Simulation summary

1. rhombohedral AuLaO(11-20) in R-3m, rhombohedral, 6.1 Å film: SCAN+rVV10 surface ionization energy 3.92 eV
2. rhombohedral FeMgO3 in R-3, rhombohedral: r²SCAN+U highest phonon frequency 657 cm-1, mean phonon frequency 381 cm-1, Debye temperature of the mean phonon frequency 731 K, widest phonon gap 6 cm-1, zero point energy 70.9 meV/atom, isochoric specific heat at 298 K 0.729 J/(g K)